Calculated properties

* Ag3CuAl3 (I4mm), (110) surface, 10.5 Å film: SG4 density of states N(E) averaged over approximately E$_F$ ± 0.2 eV 0.272 states/eV per atom
* TaRhNiZn intermetallic (I$\bar{4}$m2): r2SCAN (remark: doubtful: the average over energy may be far from the value at the Fermi level itself, and can even change the other way) density of states N(E) averaged over approximately E$_F$ ± 0.2 eV 0.527 states/eV per atom, avg. Fermi velocity v$_F$ 1.621 10⁵ m/s
* AgGa intermetallic (P$\bar{6}$m2): HSE06 density of states N(E) averaged over approximately E$_F$ ± 0.2 eV 0.207 states/eV per atom, avg. Fermi velocity v$_F$ 13.61 10⁵ m/s
* ytterbium nickel arsenide (YbNi$_2$As$_2$) (I4/mmm): MS-B86bl density of states N(E) averaged over approximately E$_F$ ± 0.2 eV 0.457 states/eV per atom
* Mo$_5$RuPtAl intermetallic (Pmm2): HSE06 density of states N(E) averaged over approximately E$_F$ ± 0.2 eV 0.495 states/eV per atom
* palladium sulfide (PdS$_2$) (Pnnm), (100)-plane biaxial strain: +3.6%: TM density of states N(E) averaged over approximately E$_F$ ± 0.2 eV 0.592 states/eV per atom, strain energy E$_s$ 15.01 meV per atom, average in-plane normal stress (+ tensile, − compressive) 3.742 GPa
* sodium oxide (NaO$_3$) (P2$_1$), -1% [001] uniaxial strain: r2SCAN density of states N(E) averaged over approximately E$_F$ ± 0.2 eV 1.145 states/eV per atom, strain energy E$_s$ 0.078 meV per atom, longitudinal stress in uniaxial tension (+) or compression (−) -0.099 GPa
* NiCuAl intermetallic (Imma), P = 4.5 GPa: HSEsol (remark: doubtful: the k-mesh, or the interpolation on it, may be too coarse) density of states N(E) averaged over approximately E$_F$ ± 0.2 eV 0.370 states/eV per atom
* Ca$_2$RhZn$_3$ intermetallic (R$\bar{3}$m): vdW-DF-C09 density of states N(E) averaged over approximately E$_F$ ± 0.2 eV 0.595 states/eV per atom
* VPt3 (Pm-3m), -1.5% uniaxial strain along [001]: HSE06 density of states N(E) averaged over approximately E$_F$ ± 0.2 eV 0.457 states/eV per atom, spin polarization around the Fermi energy 51.52 %, maximum local spin moment 1.930 μB, strain energy E$_s$ 2.582 meV per atom, longitudinal stress in uniaxial tension (+) or compression (−) -3.758 GPa; vs experiment: unstrained VPt3 (phase not stated): ordered moment = 1 μB (for V, 1.7 K, atomically ordered)
* RuRhAl$_2$ intermetallic (Fm$\bar{3}$m): LDA density of states N(E) averaged over approximately E$_F$ ± 0.2 eV 0.304 states/eV per atom, avg. Fermi velocity v$_F$ 7.781 10⁵ m/s
* Ba-I, (001)-plane biaxial strain: -3%: LDA density of states N(E) averaged over approximately E$_F$ ± 0.2 eV 1.258 states/eV per atom, avg. Fermi velocity v$_F$ 4.064 10⁵ m/s, strain energy E$_s$ 3.646 meV per atom, average in-plane normal stress (+ tensile, − compressive) -0.337 GPa
* CoAl$_3$ intermetallic (P4$_2$/mnm), (100) face, thickness t = 12.4 Å: OFR2 density of states N(E) averaged over approximately E$_F$ ± 0.2 eV 0.490 states/eV per atom
* Al4PN2Sb (P-4m2): LDA density of states N(E) averaged over approximately E$_F$ ± 0.2 eV 0.209 states/eV per atom
* V3B2 (P4/mbm), +1.6% biaxial strain in the (001) plane: r2SCAN density of states N(E) averaged over approximately E$_F$ ± 0.2 eV 0.383 states/eV per atom, strain energy E$_s$ 8.958 meV per atom, average in-plane normal stress (+ tensile, − compressive) 8.814 GPa
* Mo$_4$WAl intermetallic (C2/m), (001)-plane biaxial strain: -1%: PBEsol density of states N(E) averaged over approximately E$_F$ ± 0.2 eV 0.555 states/eV per atom, strain energy E$_s$ 4.236 meV per atom, average in-plane normal stress (+ tensile, − compressive) -4.570 GPa
* Nb$_2$IrZn intermetallic (P4/mmm): PBEsol density of states N(E) averaged over approximately E$_F$ ± 0.2 eV 0.775 states/eV per atom, avg. Fermi velocity v$_F$ 4.474 10⁵ m/s, shear modulus (VRH average) 92.10 GPa, Young's modulus (Voigt–Reuss–Hill average) 239.3 GPa, elastic stiffness coefficient c$_{11}$ 346.7 GPa, elastic stiffness coefficient c$_{12}$ 125.6 GPa
* NbAu5 (Cmmm): r2SCAN density of states N(E) averaged over approximately E$_F$ ± 0.2 eV 0.802 states/eV per atom
* ScZrAl intermetallic (I4mm): OFR2 density of states N(E) averaged over approximately E$_F$ ± 0.2 eV 0.753 states/eV per atom, avg. Fermi velocity v$_F$ 3.320 10⁵ m/s
* Rh$_4$Ni intermetallic (I4/m), P = 2.5 GPa: PBEsol density of states N(E) averaged over approximately E$_F$ ± 0.2 eV 1.472 states/eV per atom
* NbAl3 (Pm-3m): HISS+SOC (remark: doubtful: the k-mesh, or the interpolation on it, may be too coarse) density of states N(E) averaged over approximately E$_F$ ± 0.2 eV 0.445 states/eV per atom, avg. Fermi velocity v$_F$ 5.789 10⁵ m/s
* Pt$_3$AgCd$_2$ intermetallic (P4/mmm): MS2 density of states N(E) averaged over approximately E$_F$ ± 0.2 eV 0.333 states/eV per atom
* Ti$_3$TaC$_2$N$_2$ (R$\bar{3}$m): r2SCAN density of states N(E) averaged over approximately E$_F$ ± 0.2 eV 0.338 states/eV per atom
* Zr$_3$Ru intermetallic (Pm$\bar{3}$n): TASK density of states N(E) averaged over approximately E$_F$ ± 0.2 eV 1.207 states/eV per atom